| compound | space group | system | method | result | expt. |
|---|---|---|---|---|---|
| In2O3 | Cmc21 | -1.5% biaxial strain in the (001) plane | HSE06 | calculated minimum direct band gap 2.770 eV; elastic strain energy 3.023 meV atom⁻¹; mean in-plane normal stress in the tension-positive convention -1.617 GPa | unstrained In2O3 (cubic, Ia-3): band gap 2.8 eV |
| Hf2GeSiO8 | I-4 | biaxial ε∥ = +0.5%, (001) plane | HSE06@PBE | calculated minimum direct band gap 6.659 eV | - |
| high-pressure clinoenstatite (MgSiO3) | C2/c | under an applied pressure of 8 GPa | HSE06 | distance from Mg to its farthest first-shell neighbor 2.205 Å; volumetric strain -6.034 % | - |
| Ba2PaO4 | Pbam | - | r²SCAN | density 7.25 g cm⁻³; formation energy ΔEcp relative to the most competing phases -5 meV atom⁻¹; cohesive energy per atom 6.45 eV/atom | - |
| NiCo3Se8 | C2/m | - | r2SCAN+rVV10 | ⟨V_Bader⟩(Ni) 10.4 Å3; ⟨V_Bader⟩(Co) 10.1 Å3; ⟨V_Bader⟩(Se) 21.6 Å3 | - |
| Cu2InBSe4 | I-4 | - | r²SCAN | shortest B–Se bond length 2.09 Å; shortest Cu–Se bond length 2.40 Å; shortest In–Se bond length 2.59 Å | - |
| Ba2YTaO6 | Fm-3m | electrons | HSE06+SOC | maximum PF/τ at 300 K with a Seebeck coefficient of at least 100 μV/K in magnitude 15 ×10¹⁰ W/(m K² s) | - |
| Mg2Se3O | P21 | on the lattice of Mg2S3O | r²SCAN | mean distance to the closest neighbouring atom 2.094 Å; d_avg (Se site to first-shell neighbours) 2.192 Å | - |
| SrZn2GaGe | Imm2 | - | r²SCAN | interband imaginary permittivity ε″ at 3 eV 18; interband imaginary permittivity ε″ at 5 eV 6.1 | - |
| Mg3Zn3Se4Te2 | P3m1 | - | PET-OMat-S (machine-learned potential) | polycrystalline shear modulus in the Voigt-Reuss-Hill approximation 18.39 GPa; Young's modulus (Voigt–Reuss–Hill average) 48.51 GPa; C11 75.74 GPa; C12 32.72 GPa; C13 26.82 GPa; C33 77.33 GPa | - |
| AgAl3Bi2Te2 | P-4m2 | - | r²SCAN | mh* (harmonic average over directions) 0.119 m_0 | - |
| Y2SnSi | Amm2 | - | r²SCAN | interband imaginary permittivity ε″ at 3 eV 15; interband imaginary permittivity ε″ at 5 eV 9.7 | - |